Crystal; Space group; Method; Remark; Result
lead ferrotantalate (Pb2FeTaO6); C2; r2SCAN+U; -; "unit cell volume 571.2 Å³; number of formula units Z 4"
orthorhombic magnesium metasilicate perovskite; -; PBEsol+D3(BJ); -; unit cell volume (20 atoms) 160.9 Å³
Ga3SiCP2N; Pm; PBEsol; -; "volume of the unit cell 119.3 Å³; number of atoms in the cell 8"
Nd2O2Se; P-3m1; PET-OMat-S (machine-learned potential); -; "unit cell volume (Z = 1) 98.73 Å³; volume per atom 19.75 Å³"
Zr3S2Se4; R3; GFN1-xTB (tight binding); doubtful: it relaxed to a cell whose proportions differ from the given one's by over 8%; "unit cell volume (hexagonal axes, Z = 3) 635.0 Å³; volume per atom 23.52 Å³"
Sr2SiO4; I4/mmm; r2SCAN+D3(BJ); -; "unit cell volume 166.0 Å³; number of atoms in the cell 14"
V2WSi2; P4/mbm; rSCAN; -; unit cell volume (10 atoms) 134.5 Å³
Pt2Bi; P4/nmm; PET-OMAD-S (machine-learned potential); -; "unit cell volume (Z = 2) 115.2 Å³; volume per atom 19.20 Å³"
WMoPtAl; F-43m; HISS; -; "cell volume 239.6 Å³; number of formula units Z 4"
Ga3BP4; Cm; PET-OMAD-S (machine-learned potential); -; cell volume (Z = 2) 283.2 Å³
Ca6MgTl2; Immm; r2SCAN; -; cell volume V (36 atoms) 1272 Å³
orthorhombic chromium monoboride; -; PET-OMATPES (a learned potential that was trained on r2SCAN), at its own relaxed structure and not DFT's; -; unit cell volume (8 atoms) 65.68 Å³
ThNbSCl7; P-1; r2SCAN+rVV10; -; cell volume (Z = 2) 541.6 Å³
CsHgBrCl2; P4/mbm; r2SCAN+rVV10; -; "cell volume (Z = 2) 318.4 Å³; volume per atom 31.84 Å³"
PbGe9; R3m; PBEsol; -; "unit cell volume (hexagonal axes, 30 atoms) 736.2 Å³; volume per atom 24.54 Å³"
MnCrCo2Ge2; C2/m; PBEsol; -; volume of the unit cell (Z = 2) 141.5 Å³